DFT results

| compound | space group | functional | result |
|---|---|---|---|
| ZnMn$_{4}$C$_{2}$P | P$\bar{6}$m2, hexagonal | r2SCAN meta-GGA | principal component of the electric field gradient at the phosphorus site -4.27 ×10²¹ V/m²; EFG asymmetry parameter η at the P site 0.00 |
| TlLi$_{2}$I$_{2}$Br | P$\bar{4}$m2, tetragonal | r2SCAN+rVV10 | principal component of the electric field gradient at the iodine site -8.41 ×10²¹ V/m²; EFG asymmetry parameter η at the I site 0.51; magnitude of the I quadrupole coupling constant 140 MHz; highest NQR transition frequency for I 40.1 MHz; principal component of the electric field gradient at the bromine site -2.76 ×10²¹ V/m²; EFG asymmetry parameter η at the Br site 0.00 |
| C6H13Cl2NO | P-1 | r2SCAN+rVV10 | principal component of the electric field gradient at the oxygen site -18.9 ×10²¹ V/m²; EFG asymmetry parameter η at the O site 0.86; magnitude of the O quadrupole coupling constant 11.7 MHz; highest NQR transition frequency for O 3.16 MHz; principal component of the electric field gradient at the nitrogen site -2.95 ×10²¹ V/m²; EFG asymmetry parameter η at the N site 0.20 |
| Rh$_{2}$Zr$_{6}$Sc | C2/m, monoclinic | r2SCAN meta-GGA | principal component of the electric field gradient at the scandium site 1.65 ×10²¹ V/m²; EFG asymmetry parameter η at the Sc site 0.58; magnitude of the Sc quadrupole coupling constant 8.76 MHz; highest NQR transition frequency for Sc 1.81 MHz; principal component of the electric field gradient at the rhodium site -4.85 ×10²¹ V/m²; EFG asymmetry parameter η at the Rh site 0.13 |
| CaNi2Al9 | I41/amd | r2SCAN meta-GGA | principal component of the electric field gradient at the calcium site -0.92 ×10²¹ V/m²; EFG asymmetry parameter η at the Ca site 0.00; magnitude of the Ca quadrupole coupling constant 0.905 MHz; highest NQR transition frequency for Ca 0.194 MHz; principal component of the electric field gradient at the nickel site -0.62 ×10²¹ V/m²; EFG asymmetry parameter η at the Ni site 0.09 |
| IrLiRb$_{2}$F$_{6}$ | Fm$\bar{3}$m, cubic | r2SCAN meta-GGA | principal component of the electric field gradient at the rubidium site 0.00 ×10²¹ V/m²; principal component of the electric field gradient at the lithium site 0.00 ×10²¹ V/m²; principal component of the electric field gradient at the iridium site 0.00 ×10²¹ V/m²; principal component of the electric field gradient at the fluorine site 16.0 ×10²¹ V/m²; EFG asymmetry parameter η at the F site 0.00 |
| PtAgSbO$_{6}$ | P$\bar{3}$1c, trigonal | r2SCAN meta-GGA | principal component of the electric field gradient at the oxygen site -12.8 ×10²¹ V/m²; EFG asymmetry parameter η at the O site 0.39; magnitude of the O quadrupole coupling constant 7.93 MHz; highest NQR transition frequency for O 2.31 MHz |
| Ti$_{4}$Gd$_{2}$O$_{11}$ | C2/c, monoclinic | r2SCAN meta-GGA | principal component of the electric field gradient at the gadolinium site -8.11 ×10²¹ V/m²; EFG asymmetry parameter η at the Gd site 0.89; magnitude of the Gd quadrupole coupling constant 249 MHz; highest NQR transition frequency for Gd 140 MHz |
| Al$_{3}$ZnNi$_{4}$ | P4/mmm, tetragonal | r2SCAN meta-GGA | principal component of the electric field gradient at the zinc site -0.24 ×10²¹ V/m²; EFG asymmetry parameter η at the Zn site 0.00; magnitude of the Zn quadrupole coupling constant 0.703 MHz; highest NQR transition frequency for Zn 0.211 MHz |
| NiLa$_{6}$Ge$_{2}$ | P$\bar{6}$2m, hexagonal | r2SCAN meta-GGA | principal component of the electric field gradient at the nickel site 4.66 ×10²¹ V/m²; EFG asymmetry parameter η at the Ni site 0.00; magnitude of the Ni quadrupole coupling constant 18.2 MHz; highest NQR transition frequency for Ni 9.12 MHz; principal component of the electric field gradient at the germanium site -1.43 ×10²¹ V/m²; EFG asymmetry parameter η at the Ge site 0.00 |
| GaAgCa | C2/m, monoclinic | r2SCAN meta-GGA | principal component of the electric field gradient at the gallium site 5.09 ×10²¹ V/m²; EFG asymmetry parameter η at the Ga site 0.29; magnitude of the Ga quadrupole coupling constant 21.0 MHz; highest NQR transition frequency for Ga 10.7 MHz |
| CaFeF5 | C2/c | r2SCAN+U | principal component of the electric field gradient at the calcium site -2.41 ×10²¹ V/m²; EFG asymmetry parameter η at the Ca site 0.57; magnitude of the Ca quadrupole coupling constant 2.38 MHz; highest NQR transition frequency for Ca 0.492 MHz; principal component of the electric field gradient at the iron site 5.97 ×10²¹ V/m²; EFG asymmetry parameter η at the Fe site 0.97 |
| Mn$_{2}$HfGe$_{2}$ | I4/mmm, tetragonal | r2SCAN meta-GGA | principal component of the electric field gradient at the hafnium site -5.88 ×10²¹ V/m²; EFG asymmetry parameter η at the Hf site 0.00; magnitude of the Hf quadrupole coupling constant 479 MHz; highest NQR transition frequency for Hf 103 MHz; principal component of the electric field gradient at the manganese site 3.44 ×10²¹ V/m²; EFG asymmetry parameter η at the Mn site 0.00 |
| SnAlMg$_{2}$ | P2$_{1}$/m, monoclinic | r2SCAN meta-GGA | principal component of the electric field gradient at the aluminum site -0.88 ×10²¹ V/m²; EFG asymmetry parameter η at the Al site 0.53; magnitude of the Al quadrupole coupling constant 3.11 MHz; highest NQR transition frequency for Al 0.890 MHz; principal component of the electric field gradient at the tin site 5.28 ×10²¹ V/m²; EFG asymmetry parameter η at the Sn site 0.85 |
| AuPd$_{2}$ | I4/mmm, tetragonal | r2SCAN meta-GGA | principal component of the electric field gradient at the palladium site -2.43 ×10²¹ V/m²; EFG asymmetry parameter η at the Pd site 0.00; magnitude of the Pd quadrupole coupling constant 38.8 MHz; highest NQR transition frequency for Pd 11.6 MHz |
| Al$_{3}$CaSi | I4mm, tetragonal | r2SCAN meta-GGA | principal component of the electric field gradient at the calcium site -0.09 ×10²¹ V/m²; EFG asymmetry parameter η at the Ca site 0.97; magnitude of the Ca quadrupole coupling constant 0.090 MHz; highest NQR transition frequency for Ca 0.017 MHz; principal component of the electric field gradient at the silicon site -0.24 ×10²¹ V/m²; EFG asymmetry parameter η at the Si site 0.26 |
| Cu$_{3}$Pd$_{2}$Eu | P6/mmm, hexagonal | r2SCAN meta-GGA | principal component of the electric field gradient at the europium site 12.0 ×10²¹ V/m²; EFG asymmetry parameter η at the Eu site 0.00; magnitude of the Eu quadrupole coupling constant 261 MHz; highest NQR transition frequency for Eu 78.4 MHz; principal component of the electric field gradient at the palladium site -6.94 ×10²¹ V/m²; EFG asymmetry parameter η at the Pd site 0.00 |
| Zr6Bi2Te | Amm2 | r2SCAN meta-GGA | principal component of the electric field gradient at the bismuth site -4.82 ×10²¹ V/m²; EFG asymmetry parameter η at the Bi site 0.40; magnitude of the Bi quadrupole coupling constant 49.2 MHz; highest NQR transition frequency for Bi 8.09 MHz; principal component of the electric field gradient at the tellurium site -7.12 ×10²¹ V/m²; EFG asymmetry parameter η at the Te site 0.30 |
| V$_{10}$Si$_{6}$B | P$\bar{3}$1m, trigonal | r2SCAN meta-GGA | principal component of the electric field gradient at the silicon site 3.52 ×10²¹ V/m²; EFG asymmetry parameter η at the Si site 0.96; principal component of the electric field gradient at the boron site -0.38 ×10²¹ V/m²; EFG asymmetry parameter η at the B site 0.00; magnitude of the B quadrupole coupling constant 0.374 MHz; highest NQR transition frequency for B 0.187 MHz |
| C$_{14}$H$_{12}$Cl$_{2}$Te$_{2}$ | C2/c, monoclinic | r2SCAN+rVV10 | principal component of the electric field gradient at the tellurium site -91.5 ×10²¹ V/m²; EFG asymmetry parameter η at the Te site 0.39; principal component of the electric field gradient at the chlorine site 34.1 ×10²¹ V/m²; EFG asymmetry parameter η at the Cl site 0.00; magnitude of the Cl quadrupole coupling constant 67.3 MHz; highest NQR transition frequency for Cl 33.7 MHz |
| Al$_{3}$Hf$_{2}$Si$_{2}$ | C2/m, monoclinic | r2SCAN meta-GGA | principal component of the electric field gradient at the hafnium site -12.9 ×10²¹ V/m²; EFG asymmetry parameter η at the Hf site 0.13; magnitude of the Hf quadrupole coupling constant 1055 MHz; highest NQR transition frequency for Hf 226 MHz; principal component of the electric field gradient at the silicon site 0.89 ×10²¹ V/m²; EFG asymmetry parameter η at the Si site 0.79 |
| CrSr$_{5}$N$_{5}$ | C2/m, monoclinic | r2SCAN meta-GGA | principal component of the electric field gradient at the chromium site 0.59 ×10²¹ V/m²; EFG asymmetry parameter η at the Cr site 0.12; magnitude of the Cr quadrupole coupling constant 2.14 MHz; highest NQR transition frequency for Cr 1.07 MHz |
| C5H7CdCl2N3O3 | P-1 | r2SCAN+rVV10 | principal component of the electric field gradient at the cadmium site -4.78 ×10²¹ V/m²; EFG asymmetry parameter η at the Cd site 0.39 |
| Rb3Y2PaTe6 | C2/m | r2SCAN+rVV10 | principal component of the electric field gradient at the yttrium site 0.12 ×10²¹ V/m²; EFG asymmetry parameter η at the Y site 0.89 |